formula & symmetry & theory & remark & result \\
\hline
TiSrSi₂O₇ & Cmcm & HSE06 hybrid DFT & - & net moment 0.00 μB/formula unit \\
AcB₆ & Cmmm & r2SCAN meta-GGA & - & net moment per formula unit 0.00 μB \\
Be₂MgN₂ & P3̄m1 & r2SCAN+rVV10 & - & total spin moment 0.00 μB per formula unit \\
FeBaP₂O₇ & P2₁/c & r2SCAN+U & - & magnetic moment per formula unit 0.00 μB \\
Tl₂Te₃O₇ & P1̄ & r2SCANh & - & total magnetic moment 0.00 μB/formula unit \\
LaNi4PdAs3 & Cmcm & r2SCAN meta-GGA & - & magnetic moment 0.00 μB/formula unit \\
NiVSi & F4̄3m & GGA-PBE & another spin order may be lower & total magnetic moment 0.92 μB per formula unit \\
zircon-type ScAsO₄ & - & HSE06 hybrid DFT & - & total spin moment 0.00 μB/formula unit \\
La2Zn2BN3 & Cmcm & r2SCAN meta-GGA & - & M_tot 0.00 μB per formula unit \\
AlZnCd₈Ag₁₅Ge₇Se₃₂ & P1 & HSEsol & - & total spin moment per formula unit 0.00 μB \\
AgIn7Si4F24 & P-43m & PBE0 & - & total spin moment 0.00 μB per formula unit \\
rock-salt CrN & Fm3̄m & rSCAN & not the ground state & magnetic moment per formula unit 2.77 μB \\